Computed values

PET-OMat-S (machine-learned potential) run on ordered Ga₀.₇₅Al₀.₂₅P (Amm2) finished: unit cell volume = 333.9 Å³, number of atoms in the cell = 16
r2SCAN run on NbS₄₈Ti₁₀V₁₇ (C2/m) finished: cell volume V = 2804 Å³, number of formula units Z = 2
r2SCAN run on BeCdSe2 (I-42d) finished: unit cell volume (Z = 4) = 354.8 Å³
HISS run on B2 MnZn (Pm-3m) finished: cell volume = 31.49 Å³, number of formula units Z = 1
r2SCAN run on Al₃₁CeN₃₂ (P-43m) finished: volume of the conventional unit cell = 684.2 Å³, number of formula units Z = 1
r2SCAN+rVV10 run on BaMg₃Te₄ (I-42m) finished: unit cell volume (16 atoms) = 537.6 Å³
Stillinger-Weber (force field) run on HgSSeZn (Cc) finished: unit cell volume (16 atoms) = 382.4 Å³
PET-OMat-S (machine-learned potential) run on S₂Se₂TeZn₅ (I-4m2) finished: cell volume = 466.0 Å³, number of formula units Z = 2
r2SCAN+rVV10 run on Ca₂La₄O₂Sb₃ (I4/mmm) finished: volume of the unit cell (Z = 2) = 606.8 Å³, volume per atom = 27.58 Å³
HSE06 run on O₆Sc₂U (P4₂/mnm) finished: unit cell volume (18 atoms) = 230.0 Å³, volume per atom = 12.78 Å³
vdW-DF-C09 run on GeLi₂Te₃ (Imm2) finished: conventional cell volume (12 atoms) = 364.7 Å³
PET-OMat-S (machine-learned potential) run on Cd₂Pb₃S₃Se₂ (R-3m) finished: volume of the unit cell (hexagonal axes) = 768.2 Å³, number of formula units Z = 3
r2SCAN run on Sc2TcSi2 (P4/mbm) finished: unit cell volume = 166.5 Å³, number of formula units Z = 2
r2SCAN run on Mo₆PbS₂Se₆ (R-3) finished: unit cell volume (hexagonal axes) = 947.2 Å³, number of atoms in the cell = 45
SCAN run on In2AlPAs2 (P3m1) finished: unit cell volume (Z = 2) = 304.8 Å³
PBEsol run on W3GaC2 (P63/mmc) finished: cell volume (12 atoms) = 146.7 Å³
PET-OMat-S (machine-learned potential) run on BGa₃N₈Sc₄ (Pm) finished: volume of the conventional unit cell (16 atoms) = 198.5 Å³
r2SCAN run on Ag₄InSbSn₂ (I4/mmm) finished: conventional cell volume = 378.0 Å³, number of atoms in the cell = 16
r2SCAN run on ZrTaTi6Si8 (Pmm2) finished: unit-cell volume = 240.9 Å³, number of atoms in the cell = 16, volume per atom = 15.06 Å³
PBEsol run on Pb₃Se₃Sn₂Te₂ (R-3m) finished: unit cell volume (hexagonal axes, Z = 3) = 883.2 Å³, volume per atom = 29.44 Å³
PET-OMat-S (machine-learned potential) run on C₂N₂S₂Sr (C2/c) finished: unit cell volume (28 atoms) = 560.0 Å³
r2SCAN run on Cs2MnI4 (P21/m) finished: volume of the unit cell = 689.1 Å³, number of formula units Z = 2, volume per atom = 49.22 Å³
OFR2 run on CoNiCuSn2 (P3m1) finished: cell volume V = 76.88 Å³, number of formula units Z = 1
HSE06 run on AsBrIn₂Se (P3m1) finished: conventional cell volume = 152.2 Å³, number of formula units Z = 1